DFT results

With r2SCAN+rVV10, we obtain for amorphous Ge19Te47S34 (remark: a learned potential made the glass) a vibrational entropy at 300 K of 4.90 k_B per atom and a zero-point energy of 29.8 meV/atom.